First-principles data

monoclinic SrZr2F10 (C2/c), mobile holes (h⁺) | r2SCAN+SOC (remark: The holes are so heavy that they may hop rather than move in bands, which the calculation assumes) | Seebeck coefficient S at room temperature and doping concentration 1e+18 cm⁻³: 765 μV K⁻¹ | Seebeck coefficient S at room temperature and doping concentration 1e+19 cm⁻³: 566 μV K⁻¹ | Seebeck coefficient S at room temperature and doping concentration 1e+20 cm⁻³: 369 μV K⁻¹ | Seebeck coefficient S at room temperature and doping concentration 1e+21 cm⁻³: 174 μV K⁻¹
C12H18As2O5 (P1), at 1.5 GPa | HSE06+D3(BJ) | theoretical minimum direct band gap: 2.096 eV
trigonal CdSbAsO6 (P-31c) | r2SCAN | effective mass of holes in the a–b plane: 12 m_e | m*_h,∥c: 3.6 m_e
hexagonal Sr5Ga5Si (P-6m2) | PBEsol | theoretical band gap E_g: 0.00 eV
orthorhombic Ag2SnTe2S (Cmc2_1), n-type carriers | r2SCAN+SOC (remark: The undoped crystal's own electrons and holes change the coefficient by 10 μV/K or more up to 10¹⁸ per cm³ at 300 K, up to 10¹⁹ at 600 K and up to 10¹⁹ at 900 K, and the second set's often at heavier doping and lower temperature too. Those values hang on the gap, and on giving electrons and holes the same relaxation time. r2SCAN usually makes a gap too narrow. HSE06 gives these bands a gap of 0.52 eV) | peak τ-scaled power factor σS²/τ at room temperature under the constraint abs(S) ≥ 100 μV K⁻¹: 1.0 ×10¹⁰ W/(m K² s) | peak τ-scaled power factor σS²/τ at 600 K under the constraint abs(S) ≥ 100 μV K⁻¹: 13 ×10¹⁰ W/(m K² s)
(100) orthorhombic CaLaPdAu surface (Amm2), LaAu termination above CaPd | r2SCAN | workfunction: 3.01 eV
monoclinic Pb3SeSI2 (Cm), superlattice period 1 + 1 | r2SCAN | average volume per atom: 36.6 A^3/atom
Si₀.₅B₀.₄P₀.₁O₁.₈₅ glass | r2SCAN+rVV10 (remark: a learned potential made the glass) | phonon heat capacity C_v(500 K) in the harmonic approximation: 1.04 J/(g K) | phonon heat capacity C_v(600 K) in the harmonic approximation: 1.12 J/(g K)
(001) monoclinic TlAgCdTe3 surface (Cm) | r2SCAN+rVV10 | γ_surf: 0.44 J/m2
tetragonal CoBe3 (I4/mmm) | r2SCAN | average Bader volume of Co: 26.0 Å³ | average Bader volume of Be: 2.4 Å³
KNaMnBr4 (P21/m) | HSE06 | largest sphere-integrated Mn moment magnitude: 4.39 μB
sulvanite-type Cu3TaSe4 (P-43m), holes | HSE06+SOC | Seebeck coefficient S at T = 900 K and doping concentration 1e+18 cm⁻³: 712 μV K⁻¹ | Seebeck coefficient S at T = 900 K and doping concentration 1e+19 cm⁻³: 514 μV K⁻¹ | Seebeck coefficient S at T = 900 K and doping concentration 1e+20 cm⁻³: 319 μV K⁻¹ | Seebeck coefficient S at T = 900 K and doping concentration 1e+21 cm⁻³: 145 μV K⁻¹